According to r2SCAN+rVV10 with HSE06 band edges, antimonene monolayer in contact with Zr(10$\bar{1}$0) (remark: the sheet didn't stay whole; this method failed a lab check: a barrier's change between two contacts, against spectra) has a Φ$_{Bn}$ of 1.215 eV and a Φ$_{Bp}$ of 0.254 eV. At the r²SCAN level, Ba$_3$La$_4$O$_9$ (R3) shows a root-mean-square displacement of Ba along one axis at 0 K of 0.042 angstrom, a root-mean-square displacement of La along one axis at 0 K of 0.034 angstrom and a root-mean-square displacement of O along one axis at 0 K of 0.071 angstrom. At the r²SCAN level, Ta$_5$Ga$_2$Sn (I4/mcm) shows a gallium electric field gradient (V$_{zz}$) of 4.45 ×10²¹ V/m², an asymmetry parameter of the electric field gradient at Ga of 0.59, an abs(C$_Q$) for Ga of 18.4 MHz, a highest NQR transition frequency for Ga of 9.72 MHz, a tin electric field gradient (V$_{zz}$) of 5.58 ×10²¹ V/m² and an asymmetry parameter of the electric field gradient at Sn of 0.00. At the r2SCAN+U level, KCr(C$_2$O$_4$)$_2$·2H$_2$O (C2/m) shows a pressure coefficient of the band gap dE_g/dP of -38.1 meV/GPa, a theoretical bandgap volume deformation potential α$_V$ of 0.74 eV, a d(log moment)/d(log volume) of 0.02 and a bulk modulus of 19.3 GPa. At the r²SCAN level, Bi_Si at the GaP/Si(001) heterointerface (1.69×10¹⁴ per cm²) shows a segregation energy relative to bulk silicon of 0.05 eV. According to r2SCAN+rVV10, Rb$_2$AgVS$_4$(001) surface (Fddd) (terminated by Rb over 2 S) has a shift of the outer Rb atoms toward the vacuum, relative to the slab midplane of -0.06 angstrom. According to HISS, MoTi$_3$N$_4$ (Pmmm) has a theoretical VBM–CBM gap of 0.00 eV. According to r2SCAN+U, CuMgMn3O8 (C2/m) has a NN Mn–O separation of 1.89 angstrom, a NN Cu–O separation of 1.96 angstrom and a NN Mg–O separation of 2.08 angstrom. At the r2SCAN+rVV10 level, Sn$_4$BiSbTe$_2$ (P2/m) shows a Sn 5s projected DOS at the Fermi level (states/eV per Sn atom) of 0.21, a Sn 5p projected DOS at the Fermi level (states/eV per Sn atom) of 0.28, a Bi 6s projected DOS at the Fermi level (states/eV per Bi atom) of 0.018, a Bi 6p projected DOS at the Fermi level (states/eV per Bi atom) of 0.75, a Sb 5s projected DOS at the Fermi level (states/eV per Sb atom) of 0.024 and a Sb 5p projected DOS at the Fermi level (states/eV per Sb atom) of 0.60. At the r²SCAN level, Pd$_6$AuBi (P4/mmm) shows an asymmetry parameter of the electric field gradient at Bi of 0.00. According to r²SCAN, the (102) surface of cuprorivaite (Egyptian blue) (terminated by O over O and Cu) has a shift of the outer O atoms toward the vacuum, relative to the slab midplane of -0.09 angstrom. At the evGW@r2SCAN level, ZrPtS2Se2 (C2/m) shows a theoretical VBM–CBM gap of 1.18 eV. According to r²SCAN, V$_2$NiPd$_8$ (C2/m) has a saturation magnetisation μ_0M_s of 0.18 T and a DOS spin polarization at E$_F$ of 35 %. According to r²SCAN, Y$_2$ScInN (P4/mmm) has an interband contribution to ε$_2$ at 0.5 eV of 0.00, an interband contribution to ε$_2$ at 0.75 eV of 0.19, an interband contribution to ε$_2$ at 1 eV of 3.3, an interband contribution to ε$_2$ at 1.25 eV of 15, an interband contribution to ε$_2$ at 1.5 eV of 21 and an interband contribution to ε$_2$ at 2 eV of 28. At the BEEF-vdW level, TaNi (Pnma) shows a volume per atom of 14.7 A^3/atom. According to GGA-PBEsol, Al$_2$C (P6$_3$/mmc) has an electronic density of states near the Fermi level (within about 0.4 eV) of 0.059 states/eV per atom.